Crystal; Symmetry; Case; Functional; Average Grüneisen parameter at 300 K; Constant-pressure heat capacity at 300 K [J/(mol K)]; Standard entropy at 298.15 K [J/(mol K)]; experimental value
zinc blende CdTe; No. 216; P = 1 GPa; PBEsol; 0.345; 48.66; 94.56; "CdTe (F-43m) at ambient pressure: Grüneisen parameter 0.52 (high-temperature value, thermal expansion), standard entropy 100.4 J/(mol K) (298 K); CdTe (cubic, F-43m) at ambient pressure: heat capacity 49.2 J/(mol K) (300 K)"
rock salt BaO; -; -; PBEsol; 1.875; 48.32; 73.70; Grüneisen parameter 1.555 (rock salt, 280 K), heat capacity 47.45 J/(mol K) (298 K), standard entropy 72.07 J/(mol K) (298 K)
ordered CdTe0.5Se0.5; No. 115; -; PBEsol; 0.481; 48.54; 90.90; -